DFT results

Formula, Space group, Case, Method, CBM effective mass [m_e]
V2FeCuO7, C2, -, r2SCAN+U, 8.50
AlAgTe2, Pmn2_1, -, r2SCAN+rVV10, 0.17
RaLiSb, P6_3/mmc, -, r2SCAN+rVV10, 0.33
MnAgBr3, C2/m, -, r2SCAN+U+rVV10, 0.35
CrCsGeTe3, P2_1/m, -, r2SCAN+rVV10, 0.90
Bi2LaK3S6, C2/m, -, r2SCAN+rVV10, 0.87
GaLi2NaSb2, Pmc2_1, -, r²SCAN, 0.46
YMg2AsO6, R3, -, HSE06, 0.46
C15H18N2O4, P-1, -, r2SCAN+rVV10, 5.90
PbLi2Se2, P-3m1, -, r²SCAN, 0.27
Sr2InGa3O8, R-3m, -, PBEsol, 0.28
Fr3KPo2, P-4m2, -, r2SCAN+rVV10, 0.26
Sr8MgMn6O20, P1, -, r2SCAN+U, 6.60
AlB4N5, I-4, -3% uniaxial strain along [001], HSE06, 0.43
CuGaSeTe, Cc, -, HSE06, 0.11
Zn2HgBeS4, R3m, -, r²SCAN, 0.21
LiSrCrF6, P312, -, r2SCAN+U, 12.00
Cd8Mg2S6TeSe3, Pm, -, TASK, 0.22
W3La2O12, C2/c, -, r²SCAN, 2.40
Mg6SSeTe4, P3m1, +2.25% shear strain between [0001] and [11-20], PBEsol+D3, 0.23
ZnHg2PbS4, R3m, -, r²SCAN, 0.16
Bi2BaF12, P1, -, r2SCAN+rVV10, 1.30
SrCa3V4O12, Pm, -, r2SCAN+U, 1.00
Tb2BaS4, Pnma, -, r2SCAN+rVV10, 0.51
Bi2Ca2RbCs, P4mm, -, PBEsol, 0.16
CsRu(AsO4)2, P-3, -, r²SCAN, 5.10
GdAsO4, I4_1/amd, -, HSE06, 0.44
Rb2TlRhCl6, Fm-3m, -, r2SCAN+rVV10, 0.51
Be3(AsO4)2, C2/c, -, r²SCAN, 0.57
RhSbO4, Imma, -, r²SCAN, 0.85
MgAl2O4, R3m, "-3.6% uniaxial strain along [11-20], other dimensions held", HSEsol, 0.45
CdMg4Se5, R3m, -, PBEsol+D4, 0.16